Calculated properties

sodium trimetaphosphate (NaPO$_{3}$); r2SCAN; energy above the hull (EAH) 6 meV atom⁻¹; energy of cohesion 5.00 eV atom⁻¹; ρ 2.54 g cm⁻³ [experimental value: density = 2.49 g/cm³ (anhydrous)]
rhombohedral LiCmTe$_{2}$ (space group R$\bar{3}$m, no. 166); r²SCAN+rVV10; electron effective mass 0.44 m_0
orthorhombic La$_{5}$In (space group Cmmm, no. 65); r2SCAN; unscreened Drude plasma frequency ħω_p 3.35 eV; lowest of the three principal unscreened plasma energies 3.20 eV; lowest volume plasmon energy E$_{p}$ 9.80 eV; Q$_{LSP}$ (−ε′/ε″) at 633 nm 0.77; solar absorptance at zero transmittance 29 %; daylight transmittance of a 10 nm film 22 %
tetragonal BaAuIn$_{3}$(100) surface (space group I4mm, no. 107), slab thickness = 4.7 Å; v2-sregTM; work function 3.61 eV
amorphous Hf$_{0.84}$Si$_{0.16}$O$_{2}$; r²SCAN+rVV10 (remark: a learned potential made the glass); mass density 8.152 g cm⁻³; E 126.073 GPa; mean cation coordination number 5.850; average bond length 2.047 angstrom; ΔE$_{form}$ -3.589 eV atom⁻¹
monoclinic Ba$_{2}$PdAg$_{2}$ (space group C2/m, no. 12); r2SCAN; G 13.7 GPa; E 36.0 GPa; Poisson coefficient 0.32; ρ 6.37 g cm⁻³; bulk modulus B 32.7 GPa; universal elastic anisotropy index 0.13
Er$_{5}$Si$_{3}$/Si(001) metal-semiconductor junction, with Ge segregation; r²SCAN with HSE06 band edges (remark: this method failed its lab check; 4f levels left out); φ$_{Bn}$ 0.21 eV; φ$_{Bp}$ 0.91 eV
cubic YScPtAu (space group F$\bar{4}$3m, no. 216); r2SCAN; N_4d(E$_{F}$) of Y in states/(eV·Y atom) 0.61; N_3d(E$_{F}$) of Sc in states/(eV·Sc atom) 0.76; N_5d(E$_{F}$) of Pt in states/(eV·Pt atom) 0.25; N_5d(E$_{F}$) of Au in states/(eV·Au atom) 0.10
Mo5Ir4Rh (space group P4/mmm); PET-OMAD-S (machine-learned potential); ΔH$_{f}$ -0.27 eV atom⁻¹
K2NiF4-type dipotassium tetrafluorozincate; r2SCAN; principal component of the electric field gradient at the potassium site -0.86 ×10²¹ V/m²; K quadrupolar asymmetry parameter η$_{Q}$ 0.00; abs(C$_{Q}$) for K 1.25 MHz; highest-frequency K NQR line 0.625 MHz; principal component of the electric field gradient at the zinc site -1.88 ×10²¹ V/m²; Zn quadrupolar asymmetry parameter η$_{Q}$ 0.00
rhombohedral Ti$_{2}$PTe (space group R3m, no. 160); r2SCAN; principal component of the electric field gradient at the phosphorus site 0.75 ×10²¹ V/m²; P quadrupolar asymmetry parameter η$_{Q}$ 0.00; principal component of the electric field gradient at the tellurium site 5.79 ×10²¹ V/m²; Te quadrupolar asymmetry parameter η$_{Q}$ 0.00
orthorhombic RaNiO$_{2}$ (space group Cmcm, no. 63); r²SCAN+U; valence-band separation E$_{v1}$ − E$_{v2}$ 0.19 eV
tetragonal Ni$_{3}$Ga (space group I4/mmm, no. 139); PBEsol; D(E) averaged from about 0.2 eV below to about 0.2 eV above E$_{F}$ 1.295 states/eV per atom; average Fermi velocity 1.855 10⁵ m/s; polycrystalline shear modulus in the Voigt-Reuss-Hill approximation 71.91 GPa; Young's modulus E in the Hill approximation 193.4 GPa; elastic constant C$_{11}$ 281.1 GPa; elastic constant C$_{12}$ 146.7 GPa
delafossite copper(I) aluminate (space group R$\bar{3}$m, no. 166), substitutional Mn on the Cu site; r²SCAN with HSE06 band edges; no-phonon line energy for hole trapping by the defect in charge state 0 1.99 eV; reorganisation energy λ for hole capture by a centre of charge 0 0.27 eV; mean phonon energy ħω for hole capture at q = 0 68 meV; peak emission energy E$_{em}$ for hole capture at charge 0 (if radiative) 1.73 eV
trigonal SrGeTeO$_{6}$ (space group P$\bar{3}$1c, no. 163); r2SCAN; electron density-of-states effective mass 0.49 m_0; N$_{C}$ (300 K) 8.6e+18 per cm³; energy offset of the second conduction band from the first 0.55 eV; m$_{h}$* 7.0 m_0; m*$_{DOS}$,h 18 m_0; effective valence band density of states (300 K) 1.9e+21 per cm³
tetragonal Sc$_{4}$RuAl$_{3}$ (space group P4/mmm, no. 123); r2SCAN; principal component of the electric field gradient at the ruthenium site 0.85 ×10²¹ V/m²; Ru quadrupolar asymmetry parameter η$_{Q}$ 0.00; abs(C$_{Q}$) for Ru 9.40 MHz; highest-frequency Ru NQR line 2.82 MHz
monoclinic Ag$_{2}$InGaTe$_{2}$Se$_{2}$ (space group C2, no. 5); r²SCAN+rVV10; volume per atom 28.8 Å^3/atom
δ-Al3Ni2 (space group P-3m1), -3% uniaxial strain along [11-20], other dimensions held; HISS; lowest q = 0 optical phonon frequency ν$_{opt}$ (minus sign if imaginary) 220.1 cm^-1
monoclinic Ag$_{2}$N$_{2}$C$_{2}$SO (space group Pm, no. 6); PBEsol+D3; theoretical minimum direct band gap 2.279 eV
InAsSe3 (space group Cmc21); HSE06 with spin–orbit coupling; undoped electrical conductivity over relaxation time at 600 K 8.3e-05 ×10¹⁸ per Ω m s; undoped electrical conductivity over relaxation time at 900 K 0.0072 ×10¹⁸ per Ω m s
monoclinic Na$_{5}$Hf$_{2}$F$_{13}$ (space group C2/m, no. 12), holes; HSE06 with spin–orbit coupling (remark: The holes are so heavy that they may hop rather than move in bands, which the calculation assumes); (S²σ/τ)_max at T = 300 K 16 ×10¹⁰ W/(m K² s); (S²σ/τ)_max at T = 600 K 18 ×10¹⁰ W/(m K² s); (S²σ/τ)_max at T = 900 K 18 ×10¹⁰ W/(m K² s)
Ba4PoSe3 (space group Pmmm); r²SCAN+rVV10 shifted to the HSE06 gap; refractive index extrapolated to infinite wavelength 2.28; electronic part of the relative permittivity (ε$_{el}$) 5.18; real part of the complex refractive index at 589 nm 2.46; static electronic birefringence 0.005; birefringence value (Δn) at λ = 589 nm 0.026; E$_{onset}$ (direct absorption, α = 1/μm) 2.54 eV
VW2Si6 (space group C222); r2SCAN; CIE 1976 lightness 77; CIELAB red-green coordinate a* 1; yellowness (b*) 4; C* (CIELAB color) 5
TaNbMnRu (space group P4mm); r2SCAN (remark: metallic, and in good metals electrons carry most of the heat); bulk-to-shear modulus ratio 2.50; longitudinal sound velocity 5.70 km s⁻¹; transverse acoustic velocity 2.91 km s⁻¹; mean acoustic wave velocity 3.26 km s⁻¹; Debye temperature 394 K; κ$_{L}$,min 1.1 W m-1 K-1
monoclinic Lu$_{2}$O$_{2}$(O$_{2}$) (space group C2/m, no. 12), for T = 300 K; r2SCAN; cubic force at classical thermal amplitudes (% of harmonic) 17; percentage contribution of four-phonon processes to the scattering of heat-carrying phonons 3; Wigner coherence term as a percentage of total κ$_{L}$ 1
tetragonal Ba$_{3}$CrO$_{5}$ (space group I4/mcm, no. 140); r2SCAN; G 38 GPa; E 99 GPa
Cs2PdI2Br4 (space group I4/mmm), electrons; r²SCAN with spin–orbit coupling (remark: The undoped crystal's own electrons and holes change the coefficient by 10 μV/K or more up to 10¹⁸ per cm³ at 600 K and up to 10¹⁹ at 900 K, and the second set's often at heavier doping and lower temperature too. Those values hang on the gap, and on giving electrons and holes the same relaxation time. r2SCAN usually makes a gap too narrow. HSE06 gives these bands a gap of 1.02 eV); 300 K Seebeck coefficient when doped to 1e+18 carriers per cubic centimeter -424 uV/K; 300 K Seebeck coefficient when doped to 1e+19 carriers per cubic centimeter -235 uV/K; 300 K Seebeck coefficient when doped to 1e+20 carriers per cubic centimeter -99 uV/K; 300 K Seebeck coefficient when doped to 1e+21 carriers per cubic centimeter -24 uV/K
RbGaUCl6 (space group P-31c); HSE06; theoretical minimum direct band gap 3.04 eV
monoclinic BaCaCuO$_{3}$ (space group C2/m, no. 12); r²SCAN+U; largest sphere-integrated spin magnetisation 0.53 μ_B
trigonal RbTlMgBr$_{6}$ (space group P312, no. 149); r²SCAN+rVV10; average Bader charge of Rb 0.86 e; average Bader charge of Tl 1.18 e; average Bader charge of Mg 1.71 e; average Bader charge of Br -0.63 e
trigonal ScZrSnC (space group P$\bar{3}$m1, no. 164); PBEsol; lowest q = 0 optical phonon frequency ν$_{opt}$ (minus sign if imaginary) 64.50 cm^-1; phonon-induced electrical resistivity in the c direction at 300 K 102.3 micro-ohm cm
BaSi2 (space group P6/mmm), (10-10) surface, ending in half a plane of Ba over Si; r2SCAN; out-of-plane displacement of outer barium atoms (positive away from the slab centre) -0.04 angstrom